First-principles data

Formula, Symmetry, Theory, Result
Rb4SrBr6, R-3c, HSE06, calculated E_gap 5.5 eV
strontium pyrotantalate, Cmcm, r2SCAN, formation energy per atom -3.3 eV/atom